## FeCo3Cu2 in #10
r2SCAN results
remark: another spin order may be lower
net magnetic moment per formula unit: 8.53 μB

## Hf4FeCu3 in #123
PBEsol results
magnetic moment per formula unit: 0.40 μB

## B7AsP6 in #5
r2SCAN results
net magnetic moment: 0.00 μB/formula unit

## Zr5Sn3Se in #193
r2SCAN results
total spin moment per formula unit: 0.00 μB

## BaHSI in #186
r²SCAN+rVV10 results
magnetic moment: 0.00 μB/formula unit

## KLu2SbTe2 in #164
r2SCAN results
total spin moment per formula unit: 0.00 μB

## MnPd2 in #12
LDA results
remark: not the ground state
net magnetic moment per formula unit: 4.45 μB

## KIrB in #194
r2SCAN results
total magnetic moment: 0.00 μB per formula unit

## Fe8PtNi in #156
rMS-RPBEl results
remark: another spin order may be lower
total magnetic moment: 23.39 μB/formula unit

## LaPt2Si in #63
r2SCAN results
total spin moment per formula unit: 0.00 μB

## Mg2CdCo3O6 in #146
PBEsol results
remark: not the ground state
net moment per formula unit: 9.01 μB

## Cs2BeCoO4 in #216
r2SCAN results
total spin moment per formula unit: 0.00 μB

## Sr2HfRuO6 in I4/m
optB88-vdW results
magnetic moment: 2.0 μB per formula unit

## Co3Pd2 in P4/mmm
r²SCAN+rVV10 results
remark: another spin order may be lower
magnetic moment: 6.53 μB per formula unit

## Sc2InTe in #194
r²SCAN+rVV10 results
total spin moment per formula unit: 0.00 μB

## Fe4GaSb in #189
PBEsol results
magnetic moment per formula unit: 7.27 μB

## K2CS3 in #15
r2SCAN results
magnetic moment: 0.00 μB per formula unit

## Mn2Fe6O11 in #12
r2SCAN results
magnetic moment: 0.34 μB/formula unit

## NaMnSe2 in #122
PBE results
total magnetic moment: 0.00 μB/formula unit

## Mn3B in Pnma
LDA results
remark: doubtful; other calculations of this phase find no net moment
magnetic moment per formula unit: 0.59 μB

## Fe4Al3Ge in #123
r2SCAN results
remark: other calculations of this phase find no net moment
magnetic moment: 1.86 μB/formula unit

## strontium metaphosphate in #14
HSE06 results
net moment: 0.00 μB/formula unit

## Gd2BeO4 in #33
r2SCAN results
net magnetic moment per formula unit: 0.00 μB

## InZrSbO6 in #2
r²SCAN+rVV10 results
magnetic moment per formula unit: 0.00 μB